{"formula": "Ta3In2S6", "sg": "P-62m, #189", "case": "(0001) surface plane", "xc": "r2SCAN", "remark": "on (0001), next to In and S", "r²SCAN barrier height Eb for dissociative chemisorption of gaseous H2 [eV]": 2.02, "H2 dissociation TS energy (r2SCAN) [eV]": 2.02}